{"compound": "ordered Zr0.75Ti0.25O2", "space_group": "I-42m, no. 121", "system": "(001) plane strained biaxially by -0.8%", "method": "PET-MAD-S 1.6 (machine-learned potential)", "V/N [Å³/atom]": 11}
{"compound": "HoIrSi3", "space_group": "I4mm, no. 107", "method": "r2SCAN", "V/N [Å³/atom]": 17}